Within r2SCAN meta-GGA, KBe2B3O7 (C2/c) is found to have an rms vibrational amplitude of K in the a direction at 298 K of 0.101 angstrom, a root-mean-square displacement of potassium atoms along b at 298 K of 0.107 angstrom, a K c-axis RMS displacement at 298 K of 0.129 angstrom, an rms vibrational amplitude of Be in the a direction at 298 K of 0.080 angstrom, a root-mean-square displacement of beryllium atoms along b at 298 K of 0.073 angstrom and a Be c-axis RMS displacement at 298 K of 0.099 angstrom.
Within r2SCAN+U, BaMn(PO4)2 (P-3) is found to have a Ba c-axis RMS displacement at 298 K of 0.097 angstrom, a Ba RMS displacement ⊥ c at 298 K of 0.090 angstrom, a Mn c-axis RMS displacement at 298 K of 0.069 angstrom, a Mn RMS displacement ⊥ c at 298 K of 0.057 angstrom, a P c-axis RMS displacement at 298 K of 0.072 angstrom and a P RMS displacement ⊥ c at 298 K of 0.061 angstrom.
Within r2SCAN+U, MnAlCrO4 (Imma) is found to have an rms vibrational amplitude of Cr in the a direction at 298 K of 0.058 angstrom, a root-mean-square displacement of chromium atoms along b at 298 K of 0.055 angstrom, a Cr c-axis RMS displacement at 298 K of 0.057 angstrom, an rms vibrational amplitude of O in the a direction at 298 K of 0.066 angstrom, a root-mean-square displacement of oxygen atoms along b at 298 K of 0.068 angstrom and an O c-axis RMS displacement at 298 K of 0.067 angstrom.
CsK2AuO2 (Pnma) was studied in r2SCAN meta-GGA, where its rms vibrational amplitude of Cs in the a direction at 298 K equals 0.152 angstrom, its root-mean-square displacement of cesium atoms along b at 298 K equals 0.172 angstrom, its Cs c-axis RMS displacement at 298 K equals 0.146 angstrom, its rms vibrational amplitude of K in the a direction at 298 K equals 0.145 angstrom, its root-mean-square displacement of potassium atoms along b at 298 K equals 0.140 angstrom and its K c-axis RMS displacement at 298 K equals 0.153 angstrom.